At the r²SCAN+rVV10 level, GeSeTe (P1) shows a bulk modulus B of 22 GPa.
At the PBEsol level, LuScPd4Ag4 (Amm2) shows a bulk modulus B of 136 GPa.